Ge4 La2 Ni1 Rh1 [Amm2] | DFT (r2SCAN) | real permittivity ε′ at 633 nm: 0.74 | ε_2 at 633 nm: 15
K2Mg2AsP [P4mm], P on As's site, in the growth that favours it most | r²SCAN+rVV10 with HSE06 band edges | formation energy (charge 0, Fermi level at VBM): 0.02 eV
quartz (silica) [P3221], pair made of a Hf dopant on a Si site and an O interstitial | hybrid DFT (HSE06) | E_b (isolated defects minus complex) for p-type limit, E_F = E_v: 1.79 eV | E_b (isolated defects minus complex) for E_F = E_v + E_g/2: 0.66 eV | E_b (isolated defects minus complex) for n-type limit, E_F = E_c: 1.11 eV | E_b (isolated defects minus complex) for neutral pair from neutral constituents: 0.32 eV
beta-silicon nitride [P63/m], Si interstitial, in the growth environment that most promotes this defect | r²SCAN with HSE06 band edges (remark: further charges may be stable) | midgap formation energy: 6.13 eV
Hf3O [P6322] | DFT (r2SCAN) | unsigned quadrupole coupling constant (QCC) of O: 0.359 MHz | highest nuclear quadrupole resonance frequency of oxygen: 0.108 MHz
Mg3 Se4 Zn1 [P-43m] | r²SCAN+rVV10 | electric field gradient (EFG) V_zz at magnesium nuclei: 0.30 ×10²¹ V/m² | magnesium electric field gradient (EFG) asymmetry parameter: 0.00 | unsigned quadrupole coupling constant (QCC) of Mg: 1.43 MHz | highest nuclear quadrupole resonance frequency of magnesium: 0.430 MHz | electric field gradient (EFG) V_zz at zinc nuclei: 0.00 ×10²¹ V/m² | electric field gradient (EFG) V_zz at selenium nuclei: 8.93 ×10²¹ V/m²
Ba3Fe2AlO9 [P-3m1] | hybrid DFT (HSE06) | calculated bandgap E_g for a single spin orientation: 2.43 eV
CaLa2TiO6 [R-3] | hybrid DFT (HSE06) | calculated E_gap: 4.97 eV
indium oxide [Ia-3], interstitial Li (Li(i)) diffusion, bixbyite, 1+ charge state | DFT (r2SCAN) | 3D migration barrier: 0.44 eV
germanium monosulfide [P21/m] | r²SCAN + SOC | magnitude of the valence-band spin splitting: 0.00 meV | spin-splitting parameter α of the valence band: 0.00 eV Å | spin-orbit-induced spin splitting in the conduction band: 0.00 meV | conduction-band spin-splitting constant α: 0.00 eV Å
TeO2 [C2/c], O vacancy | hybrid DFT (HSE06) | trap level E_t − E_v (2+/0): 1.62 eV | trap depth E_c − E_t (2+/0): 2.15 eV | trap level E_t − E_v (0/2−): 3.20 eV | trap depth E_c − E_t (0/2−): 0.57 eV
Ge4 Se9 [Pca21], neutral Se monovacancy, 4a site (0.11, 0.83, 0.33), Se-rich conditions | r²SCAN+rVV10 | unrelaxed formation energy E_f: 2.13 eV | change in total magnetization: 0.0 μ_B